First-principles data

formula & space group & functional & result \\
\hline
rhombohedral SnPt$_3$Sc$_4$ & No. 166 & r²SCAN & average Bader volume per Sc atom 10.7 Å^3; average Bader volume per Pt atom 27.6 Å^3; average Bader volume per Sn atom 24.9 Å^3 \\
HfPtS3Te & P3m1 & rev-vdW-DF2 & photon energy at which the absorption coefficient reaches 10 μm⁻¹ 1.187 eV; R at 589 nm 39.12 %; refractive index at 589 nm 3.782; imaginary refractive index (589 nm) 1.408; refractive index at 193 nm 1.898; imaginary refractive index (193 nm) 1.946 \\